tetragonal Ga2Rh4CrAl [P4/mmm] (at 3 GPa) was studied in MACE-MPA-0 (machine-learned potential), where its volume per atom equals 13.7 Å³ per atom. monoclinic TaCa2Te4 [P2/m] was studied in DFT-r2SCAN, where its formation energy from the elements equals -1.23 eV/atom. HfTiRu2 [P4/mmm] was studied in RPBE, where its RPBE adsorption energy of CO equals -2.019 eV. Within DD-RSH-CAM, an Au_i center in ferroelectric orthorhombic HfO2 (remark: further charges may be stable) is found to have a charge-state transition level (4+/3+) referenced to the VBM of 1.01 eV, a charge-state transition level (4+/3+) under the CBM of 6.18 eV, a charge-state transition level (3+/2+) referenced to the VBM of 2.25 eV, a charge-state transition level (3+/2+) under the CBM of 4.94 eV, a charge-state transition level (2+/+) referenced to the VBM of 2.40 eV and a charge-state transition level (2+/+) under the CBM of 4.78 eV.